Simulation summary

Ce2O3 (P-3m1)
functional: HSEsol
cell volume V (Z = 1): 76.60 Å³
volume per atom: 15.32 Å³

triclinic Sr₄PtAu (P-1)
functional: GAM
cell volume (Z = 1): 250.5 Å³

rhombohedral Mg₂Zn₃Se₄Te (R3m)
functional: DFT-r2SCAN
unit cell volume (hexagonal axes): 761.7 Å³
number of atoms in the cell: 30

orthorhombic Hf₂Sn (Cmmm)
functional: SevenNet-0 (machine-learned potential)
cell volume V (12 atoms): 263.7 Å³